Computed values

r2SCAN meta-GGA predicts that La3YS4 (Cmmm) has an absorptive part ε_2 of the interband dielectric function averaged from 800 to 2500 nm of 5.0.

r2SCAN meta-GGA predicts that Sc5Ru4Au (P4/mmm) has an absorptive part ε_2 of the interband dielectric function averaged from 800 to 2500 nm of 26.

r2SCAN meta-GGA gives La2Zn3Ge6 (Cmcm, #63) an absorptive part ε_2 of the interband dielectric function averaged from 800 to 2500 nm of 22.

r2SCAN meta-GGA gives SrRhIrSi2 (I-4m2, #119) an absorptive part ε_2 of the interband dielectric function averaged from 800 to 2500 nm of 20.

r2SCAN+rVV10 predicts that La2SbS (P-3m1, #164) has an absorptive part ε_2 of the interband dielectric function averaged from 800 to 2500 nm of 12.

r2SCAN meta-GGA predicts that YTi2Co3 (P4/mmm, #123) has an absorptive part ε_2 of the interband dielectric function averaged from 800 to 2500 nm of 22.

r2SCAN meta-GGA gives La3Ru2Ge7 (Cmmm, #65) an absorptive part ε_2 of the interband dielectric function averaged from 800 to 2500 nm of 37.

r2SCAN+rVV10 predicts that Y4SiTe2S (P2/m, #10) has an absorptive part ε_2 of the interband dielectric function averaged from 800 to 2500 nm of 6.8.

r2SCAN meta-GGA predicts that CeRuIn2 (Cmcm, #63) has an absorptive part ε_2 of the interband dielectric function averaged from 800 to 2500 nm of 27.

r2SCAN meta-GGA predicts that Ba2Zn3InGe4 (P-4m2) has an absorptive part ε_2 of the interband dielectric function averaged from 800 to 2500 nm of 14.

r2SCAN meta-GGA predicts that ZrRuC (P-62m, #189) has an absorptive part ε_2 of the interband dielectric function averaged from 800 to 2500 nm of 14.

r2SCAN meta-GGA gives ScCo3GeC (P6/mmm, #191) an absorptive part ε_2 of the interband dielectric function averaged from 800 to 2500 nm of 33.

r2SCAN meta-GGA gives V2WB6 (P6/mmm, #191) an absorptive part ε_2 of the interband dielectric function averaged from 800 to 2500 nm of 48.

r2SCAN meta-GGA gives Sc2FeCuC (P4/mmm, #123) an absorptive part ε_2 of the interband dielectric function averaged from 800 to 2500 nm of 25.

r2SCAN meta-GGA predicts that WRu2Pt4 (C2/m, #12) has an absorptive part ε_2 of the interband dielectric function averaged from 800 to 2500 nm of 90.

r2SCAN meta-GGA predicts that Nb3BAs (Cmcm, #63) has an absorptive part ε_2 of the interband dielectric function averaged from 800 to 2500 nm of 43.

r2SCAN meta-GGA gives Ba2Rh4InSn (P-3m1, #164) an absorptive part ε_2 of the interband dielectric function averaged from 800 to 2500 nm of 34.

r2SCAN meta-GGA predicts that Hf3Ru2Cu (P4/mmm) has an absorptive part ε_2 of the interband dielectric function averaged from 800 to 2500 nm of 26.

r2SCAN meta-GGA gives La2Ir3CuAs4 (P-4m2, #115) an absorptive part ε_2 of the interband dielectric function averaged from 800 to 2500 nm of 29.

r2SCAN meta-GGA gives Hf2IrPt5 (Pbam, #55) an absorptive part ε_2 of the interband dielectric function averaged from 800 to 2500 nm of 20.

r2SCAN meta-GGA predicts that LaCuAlGe2 (I-4m2, #119) has an absorptive part ε_2 of the interband dielectric function averaged from 800 to 2500 nm of 29.

r2SCAN meta-GGA gives YNi2P2 (I4/mmm) an absorptive part ε_2 of the interband dielectric function averaged from 800 to 2500 nm of 27.

r2SCAN meta-GGA gives NbNi4 (Imma, #74) an absorptive part ε_2 of the interband dielectric function averaged from 800 to 2500 nm of 53.

r2SCAN meta-GGA gives Fe5Co (P-3m1) an absorptive part ε_2 of the interband dielectric function averaged from 800 to 2500 nm of 25.